With LAK, we obtain for Al5Nb [P6_322] a unit-cell volume of 194.4 Å³ and a number of atoms in the cell of 12.
With DFT (PBEsol), we obtain for In2Ga2AlP5 [R3m] a unit-cell volume (hexagonal axes) of 667.2 Å³, a number of formula units Z of 3 and a volume per atom of 22.24 Å³.
With r2SCAN+D3(BJ), we obtain for SnSSe [Cmc2_1] a unit-cell volume (12 atoms) of 296.3 Å³.
With vdW-DF3-opt2, we obtain for MgSnSe2 [P-3m1] a unit-cell volume of 96.81 Å³, a number of formula units Z of 1 and a volume per atom of 24.20 Å³.
With MACE-MPA-0 (machine-learned potential), we obtain for B20 osmium monosilicide a unit-cell volume of 107.6 Å³ and a number of atoms in the cell of 8.
With r2SCAN meta-GGA, we obtain for CrB-type HfAl [Cmcm] a unit-cell volume of 150.2 Å³, a number of atoms in the cell of 8 and a volume per atom of 18.77 Å³.
With CHGNet 0.3.0+D3(BJ) (machine-learned potential), we obtain for Y2GeMoO8 [I-4] a unit-cell volume of 290.1 Å³ and a number of formula units Z of 2.
Calculations on Ti9O17 [P-1] with PET-OMat-S (machine-learned potential) yield a unit-cell volume of 561.5 Å³ and a number of atoms in the cell of 52.
Calculations on Ni4PtIrCo2Si8 [Pm] with DFT (PBE) yield a unit-cell volume of 205.6 Å³ and a number of atoms in the cell of 16.
Calculations on Ni7Si [P-6m2] with PET-OMat-S (machine-learned potential) yield a unit-cell volume of 85.80 Å³, a number of formula units Z of 1 and a volume per atom of 10.73 Å³.
Calculations on NaTl-type ZnLi with r2SCAN meta-GGA yield a unit-cell volume (16 atoms) of 227.9 Å³.
With DFT (PBE), we obtain for KPtF6 [R-3] a unit-cell volume (hexagonal axes) of 395.3 Å³ and a number of formula units Z of 3.
Calculations on YSc5N6 [P4/mmm] with DFT (PBEsol) yield a unit-cell volume (Z = 1) of 141.1 Å³.
Calculations on strontium aluminum tantalate [C2/m] with MACE-MPA-0 (machine-learned potential) yield a unit-cell volume (20 atoms) of 242.9 Å³.
Calculations on CdI2-type anhydrous magnesium chloride with r2SCAN+D4 yield a unit-cell volume (3 atoms) of 66.63 Å³.
Calculations on HgCdCs2F6 [Fm-3m] with PET-MAD-S 1.6 (machine-learned potential) yield a unit-cell volume (40 atoms) of 743.2 Å³.
Calculations on ScVP [P4/nmm] with r2SCAN meta-GGA yield a unit-cell volume (6 atoms) of 91.62 Å³.
Calculations on AlMn4Ti3 [P4/mmm] with r2SCAN meta-GGA yield a unit-cell volume of 114.8 Å³ and a number of atoms in the cell of 8.
Calculations on Os4IrCoSi2 [P-4m2] with DFT-LDA yield a unit-cell volume (Z = 1) of 102.5 Å³ and a volume per atom of 12.81 Å³.
Calculations on Sc4FeRuPd2 [P4/mmm] with DFT (PBEsol) yield a unit-cell volume of 129.8 Å³ and a number of atoms in the cell of 8.
Calculations on AgCuY2C [P4/mmm] with HISS yield a unit-cell volume of 95.73 Å³ and a number of atoms in the cell of 5.
Calculations on platinum [Fm-3m] with EAM (force field) yield a unit-cell volume of 60.24 Å³ and a number of atoms in the cell of 4.
With DFT (PBEsol), we obtain for SrCaAu2Sn2 [P-3m1] a unit-cell volume of 148.2 Å³ and a number of formula units Z of 1.
Calculations on VTiSi2 [Pmm2] with DFT (PBEsol) yield a unit-cell volume of 54.64 Å³ and a number of atoms in the cell of 4.